Simulation summary

We ran r2SCAN + SOC on BaHfOS2 in P4/mmm and found that its Seebeck coefficient S of the undoped material at 900 K is -506 μV/K. We ran HSE06 + SOC on electron transport in ZnGaAsS in R3m and found that its thermoelectric power at 900 K and a carrier density of 1e+18 cm⁻³ is -407 μV/K, its thermoelectric power at 900 K and a carrier density of 1e+19 cm⁻³ is -224 μV/K and its thermoelectric power at 900 K and a carrier density of 1e+20 cm⁻³ is -130 μV/K. When CdMnCl6 in R-3m is calculated with r2SCAN+U+rVV10, the mean Bader atomic volume of cadmium is 16.8 Å³, the mean Bader atomic volume of manganese is 8.4 Å³ and the mean Bader atomic volume of chlorine is 30.2 Å³. When SrMgGe in Pnma is calculated with DFT-r2SCAN, the r.m.s. amplitude of vibration of strontium parallel to the a axis at 298 K is 0.099 angstrom, the √⟨u_b²⟩ of Sr at 298 K is 0.101 angstrom, the Sr c-axis RMS displacement at 298 K is 0.103 angstrom, the r.m.s. amplitude of vibration of magnesium parallel to the a axis at 298 K is 0.107 angstrom, the √⟨u_b²⟩ of Mg at 298 K is 0.099 angstrom and the Mg c-axis RMS displacement at 298 K is 0.110 angstrom. We ran r2SCAN + SOC on electron transport in MgAl2GeN4 in I-42m and found that its thermoelectric power at 600 K and a carrier density of 1e+18 cm⁻³ is -504 μV/K, its thermoelectric power at 600 K and a carrier density of 1e+19 cm⁻³ is -315 μV/K, its thermoelectric power at 600 K and a carrier density of 1e+20 cm⁻³ is -170 μV/K and its thermoelectric power at 600 K and a carrier density of 1e+21 cm⁻³ is -61 μV/K. When AlSi4C4N in Cmc2_1 is calculated with r2SCAN with the gap of HSE06, with independent particles, the largest principal static electronic refractive index n(0) is 2.45 and the oscillator energy in the single-oscillator model of refractive index dispersion is 8.4 eV. When Ge0.375Si0.625/Ge0.65625Si0.34375, (001) orientation, at the in-plane lattice constant of Ge is calculated with HSE06 + SOC, the electron barrier from Ge0.375Si0.625 into Ge0.65625Si0.34375 is 0.278 eV, the hole barrier from Ge0.375Si0.625 into Ge0.65625Si0.34375 is -0.143 eV, the calculated E_g(Ge0.375Si0.625) is 0.602 eV and the calculated E_g(Ge0.65625Si0.34375) is 0.737 eV. We ran r2SCAN+rVV10 on La3SeI7 in P3m1 and found that its iodine 5p band centre (filled states only, valence band top at zero) is -1.21 eV. When Co at the Zr position in m-zirconium oxide (in the growth environment that most promotes this defect) is calculated with r2SCAN with HSE06 band edges, the defect formation energy of the -3 charge state for E_F at the valence band edge is 11.62 eV. When ordered ZnSn0.5Si0.5N2 in I-4 is calculated with DFT-r2SCAN, the one-dimensional rms displacement of Zn atoms at 298 K is 0.071 angstrom, the one-dimensional rms displacement of Sn atoms at 298 K is 0.058 angstrom, the one-dimensional rms displacement of Si atoms at 298 K is 0.055 angstrom and the one-dimensional rms displacement of N atoms at 298 K is 0.065 angstrom. We ran DFT-r2SCAN on LiPdF5 in C2/c and found that its energy above the convex hull is 47 meV/atom, its crystal binding energy relative to isolated atoms is 3.35 eV/atom and its theoretical density is 3.72 g/cm^3. We ran MACE-MPA-0 (machine-learned potential) on ordered NaAl0.5Ga0.5S0.5Se1.5 in P1 and found that its shear modulus (VRH average) is 9.74 GPa, its E_Hill is 26.37 GPa, its Poisson's ratio ν_H in the Hill approximation is 0.353, its polycrystalline longitudinal elastic wave velocity v_l is 3.610 km s⁻¹, its aggregate shear-wave velocity V_S is 1.718 km s⁻¹ and its elastic-constant Debye temperature T_D is 194.5 K. We ran DFT-r2SCAN on ScTi3Ir4 in P4/mmm and found that its Fermi-level density of states is 0.85 per eV per atom. When valence-band holes in CaBiCuS3 in P2_1/m is calculated with r2SCAN + SOC (remark: The undoped crystal's own electrons and holes change the coefficient by 10 μV/K or more up to 10¹⁹ per cm³ at 600 K and up to 10²⁰ at 900 K, and the second set's often at heavier doping and lower temperature too. Those values, of which some even have their sign reversed, hang on the gap, and on giving electrons and holes the same relaxation time. r2SCAN usually makes a gap too narrow. HSE06 gives these bands a gap of 1.22 eV), the thermoelectric power at 300 K and a carrier density of 1e+18 cm⁻³ is 651 μV/K, the thermoelectric power at 300 K and a carrier density of 1e+19 cm⁻³ is 453 μV/K, the thermoelectric power at 300 K and a carrier density of 1e+20 cm⁻³ is 251 μV/K and the thermoelectric power at 300 K and a carrier density of 1e+21 cm⁻³ is 29 μV/K. We ran DFT-r2SCAN on SrGa2Si2 in P-3m1 and found that its intensity reflection coefficient at 450 nm is 55 %, its intensity reflection coefficient at 550 nm is 43 %, its intensity reflection coefficient at 633 nm is 46 % and its intensity reflection coefficient at 650 nm is 46 %. When Pb2OClF in Cmme is calculated with DFT-r2SCAN (remark: without LO-TO splitting), the highest phonon wavenumber at q = 0 (without LO–TO splitting) is 453 1/cm. When O vacancy in Ca2V2O7 in C2/m (site 2c at 0 0 0.5) is calculated with r2SCAN with HSE06 band edges (remark: further charges may be stable), the FWHM at 300 K of the luminescence from hole capture by a centre of charge +1 is 0.69 eV. When NbV2Ir in P4_2/mmc is calculated with DFT-r2SCAN, the interband ε_2 at 3 eV is 18 and the interband ε_2 at 5 eV is 11. We ran DFT-PBEsol on W substituting for Ta in TaIrSi in Pnma (1 in 8) and found that its DOS within ~0.4 eV of E_F is 0.366 states/eV per atom. We ran DFT-r2SCAN on InTaF6 in P1 (remark: signs depend on the cell's orientation) and found that its second-harmonic generation coefficient d22 is -0.23 pm/V, its second-harmonic generation coefficient d33 is 0.23 pm/V, its second-harmonic generation coefficient d31 is -0.08 pm/V, its second-harmonic generation coefficient d16 is 0.07 pm/V, its second-harmonic generation coefficient d32 is -0.07 pm/V and its second-harmonic generation coefficient d12 is 0.06 pm/V. When holes in K3ScV2O8 in P-3m1 is calculated with HSE06 + SOC, the largest ratio of power factor to scattering time at 300 K is 27 ×10¹⁰ W/(m K² s), the largest ratio of power factor to scattering time at 600 K is 36 ×10¹⁰ W/(m K² s) and the largest ratio of power factor to scattering time at 900 K is 38 ×10¹⁰ W/(m K² s). When IrCo2Ni8 in C2/m (ε = -3% along [010], all other strain components zero) is calculated with DFT-r2SCAN, the DOS within ~0.4 eV of E_F is 0.981 states/eV per atom, the spin polarization around the Fermi energy is -62.60 % and the maximum local spin moment is 1.946 μ_B. When Zn at the In position (site 3 of 3) in ordered In0.875Ga0.125As in I-4m2 (sublattice concentration 1/14) is calculated with DFT-r2SCAN, the calculated E_LUMO − E_HOMO is 0.000 eV. When bcc Na(100) on top of hexagonal AuSn(10-11) is calculated with r2SCAN+rVV10, the work of interfacial separation is 1.48 J/m², the d_min (film–substrate) is 2.92 angstrom and the work function difference (Na minus AuSn) is -1.92 eV. We ran r2SCAN + SOC on valence-band holes in antiferroelectric sodium cyanide and found that its largest ratio of power factor to scattering time at 300 K is 12 ×10¹⁰ W/(m K² s), its largest ratio of power factor to scattering time at 600 K is 28 ×10¹⁰ W/(m K² s) and its largest ratio of power factor to scattering time at 900 K is 39 ×10¹⁰ W/(m K² s). When CaMg2Pt in Pnma is calculated with DFT-r2SCAN, the cell volume per atom is 22 Å³/atom. When NaCoHP2O7 in P1 is calculated with r2SCAN+U, the cell volume per atom is 11 Å³/atom. We ran r2SCAN+U on Mn2VF6 in P42/mnm and found that its calculated electronic band gap is 2.0 eV. When Sr4N2AtBr in R-3m is calculated with r2SCAN+rVV10, the E(VB) − E(VB−1) is 0.00 eV. When a neutral vacant Na site in NaOsO3 in Pnma (Na-rich growth conditions) is calculated with DFT-r2SCAN, the E_f (unrelaxed) is 3.44 eV. We ran DFT-HSE06 on Cs2Zn3SnAs4 in C222 and found that its calculated smallest direct band-gap energy E_g,dir is 0.44 eV, its calculated band gap with SOC is 0.33 eV and its calculated direct band gap with SOC is 0.33 eV. We ran r2SCAN + SOC on valence-band holes in thallous carbonate in C2/m and found that its largest ratio of power factor to scattering time at 300 K is 18 ×10¹⁰ W/(m K² s), its largest ratio of power factor to scattering time at 600 K is 33 ×10¹⁰ W/(m K² s) and its largest ratio of power factor to scattering time at 900 K is 42 ×10¹⁰ W/(m K² s).